When O incorporated on the F sublattice (O_{F}) in ScInF4 (C2/c) (Wyck. 8f, x/a = 0.21, y/b = 0.46, z/c = 0.69) is calculated with r²SCAN with HSE06 band edges, the emission FWHM at 300 K for electron capture in charge state 0 is 0.68 eV.